Simulation summary

Crystal & Symmetry & Method & Result \\
\hline
CrPaSiO6 & P-31c & r2SCAN+U & mean spins with what they induce (Cr) 3 μB \\
tetragonal MgPt5P & P4/mmm, #123 & r²SCAN & elastic constant (C11) 315 GPa; elastic constant (C12) 209 GPa; elastic constant (C13) 145 GPa; elastic constant (C33) 337 GPa; elastic constant (C44) 69.0 GPa; elastic constant (C66) 139 GPa \\